{"compound": "Sr4N2AtBr", "space_group": "R-3m", "method": "r2SCAN + spin-orbit coupling", "spin splitting ΔEVB [meV]": 0.00, "valence-band spin-splitting constant [eV Å]": 0.00, "SOC-induced conduction-band spin splitting [meV]": 0.00, "CB spin-splitting coefficient α [eV Å]": 0.00}
{"compound": "scandium indium tin fluoride (ScInSnF6)", "space_group": "P3m1, #156", "method": "r2SCAN + spin-orbit coupling", "spin splitting ΔEVB [meV]": 1, "SOC-induced conduction-band spin splitting [meV]": 160}
{"compound": "OsSbAs", "space_group": "Pmn2_1, #31", "method": "r2SCAN + spin-orbit coupling", "spin splitting ΔEVB [meV]": 0.00, "SOC-induced conduction-band spin splitting [meV]": 61}
{"compound": "Rb2Cd3(SO4)3(OH)2·2H2O", "space_group": "Cmc2_1, #36", "method": "r2SCAN + spin-orbit coupling", "spin splitting ΔEVB [meV]": 1, "SOC-induced conduction-band spin splitting [meV]": 0.00}
{"compound": "CaGeSiO5", "space_group": "C2/c, #15", "method": "r2SCAN + spin-orbit coupling", "spin splitting ΔEVB [meV]": 0.00, "valence-band spin-splitting constant [eV Å]": 0.00, "SOC-induced conduction-band spin splitting [meV]": 0.00, "CB spin-splitting coefficient α [eV Å]": 0.00}
{"compound": "cesium thallium indium fluoride (Cs2TlInF6)", "space_group": "Fm-3m, #225", "method": "r2SCAN + spin-orbit coupling", "spin splitting ΔEVB [meV]": 0.00, "valence-band spin-splitting constant [eV Å]": 0.00, "SOC-induced conduction-band spin splitting [meV]": 0.00, "CB spin-splitting coefficient α [eV Å]": 0.00}
{"compound": "ScKGeBr6", "space_group": "P-31c, #163", "method": "r2SCAN + spin-orbit coupling", "spin splitting ΔEVB [meV]": 0.00, "valence-band spin-splitting constant [eV Å]": 0.00, "SOC-induced conduction-band spin splitting [meV]": 0.00, "CB spin-splitting coefficient α [eV Å]": 0.00}
{"compound": "Na5IO4Cl2", "space_group": "Amm2, #38", "method": "r2SCAN + spin-orbit coupling", "spin splitting ΔEVB [meV]": 0.00, "SOC-induced conduction-band spin splitting [meV]": 52, "CB spin-splitting coefficient α [eV Å]": 0.24}